We ran r2SCAN meta-GGA on monoclinic Ag<sub>2</sub>Hf(BO<sub>3</sub>)<sub>2</sub> (C2/m) (remark: has imaginary modes) and found that its most imaginary phonon frequency is -146 cm-1, its highest phonon frequency is 1428 cm-1 and its highest longitudinal phonon frequency at gamma is 1422 cm-1.
We ran r2SCAN meta-GGA on Li2In2GeS6 (Cc) (remark: signs depend on the cell's orientation) and found that its electrons' part of the Pockels coefficient (r11) is -0.95 pm/V, its electrons' part of the Pockels coefficient (r53) is 0.80 pm/V, its electrons' part of the Pockels coefficient (r31) is 0.75 pm/V, its electrons' part of the Pockels coefficient (r33) is 0.86 pm/V, its electrons' part of the Pockels coefficient (r51) is -0.29 pm/V and its electrons' part of the Pockels coefficient (r23) is -0.45 pm/V.
We ran r2SCAN meta-GGA on cubic PdAl<sub>2</sub> (Fm-3m) (at 300 kelvin) and found that its frequency below which heat is carried (50%) is 73 cm-1 and its frequency below which heat is carried (90%) is 252 cm-1.
When orthorhombic BaZnGeSe<sub>4</sub> (Ama2) is calculated with r2SCAN and r2SCAN+rVV10, the refractive indices for light polarised (along a) is 2.289, the refractive indices for light polarised (along b) is 2.291 and the refractive indices for light polarised (along c) is 2.545.
We ran r2SCAN+rVV10 on monoclinic Cs<sub>2</sub>Li<sub>2</sub>NpS<sub>4</sub> (C2/m) and found that its elastic constant (C44) is 13.3 GPa, its elastic constant (C55) is 19.3 GPa, its elastic constant (C66) is 28.9 GPa, its elastic constant (C15) is 0.3 GPa, its elastic constant (C25) is 0.2 GPa and its elastic constant (C35) is 4.4 GPa.
When cubic Rb<sub>10</sub>SrSn<sub>12</sub> (I-43m) is calculated with r2SCAN meta-GGA, the vibrational free energy (50 K) is 12 meV/atom, the vibrational free energy (100 K) is 2 meV/atom, the vibrational free energy (200 K) is -35 meV/atom, the vibrational free energy (298 K) is -83 meV/atom, the vibrational free energy (600 K) is -276 meV/atom and the vibrational free energy (1000 K) is -593 meV/atom.
In the lab, unstrained BeSe (zincblende, F-43m) shows a smallest direct gap of 5.5 eV (direct gap at zone centre). When zincblende BeSe (-1.2% equibiaxial strain in (111)) is calculated with GW (G₀W₀@HSE06), the computed smallest direct gap is 6.151 eV.
We ran AK13 on InAlB2P4 (Pmm2) and found that its computed smallest direct gap is 1.244 eV.
When Ca6AgIn5 (P2/m) is calculated with r2SCAN meta-GGA (remark: metallic, and in good metals electrons carry most of the heat), the bulk over shear modulus is 1.79, the longitudinal sound speed is 3.82 km/s, the transverse sound speed is 2.16 km/s, the mean sound speed is 2.40 km/s, the Debye temperature is 236 K and the minimum lattice thermal conductivity is 0.49 W/(m K).
We ran r2SCAN meta-GGA on triclinic NpB<sub>12</sub>H<sub>12</sub> (P1) and found that its sizes of spin moments (with spin-orbit coupling, Np) is 3.77 μB and its net spin moment (with spin-orbit coupling) is 4.89 μB per formula unit.
When tetragonal NdBi<sub>2</sub>O<sub>4</sub>Br (P4/mmm) (at 600 kelvin) is calculated with r2SCAN meta-GGA, the median speed (heat carriers along the best direction) is 1.9 km/s and the median lifetime (heat carriers along the best direction) is 6.1 ps.
When monoclinic Mn<sub>2</sub>Pd<sub>6</sub>Ag (C2/m) is calculated with r2SCAN meta-GGA, the bulk modulus is 153 GPa.